Simulation summary

Crystal	Space group	Method	Volume of the conventional unit cell (Z = 4) [Å³]
Al2Se3	Cc, #9	DFT (r2SCAN)	503.2